Within r2SCAN+rVV10, Ag₂₄RuP₇Te₃₂ in P1, no. 1 is found to have a volume of the conventional unit cell (Z = 1) of 1844 Å³.